First-principles data

compound  symmetry  functional  volume of the unit cell (Z = 8) [Å³]  volume per atom [Å³]
AuSO4  Pbca  HSE06+D3  701.3  14.61